First-principles data

Within DFT-r2SCAN, AlBaGaSe4 [Ama2] (-1.5% [001] uniaxial strain) is found to have a longest center-to-vertex distance in the Ga coordination polyhedron of 2.440 Å and a mean strain normal to the load axis of 0.392 %. Mg2GaSi [Amm2] was studied in DFT-r2SCAN, where its longest center-to-vertex distance in the Ga coordination polyhedron equals 2.916 Å.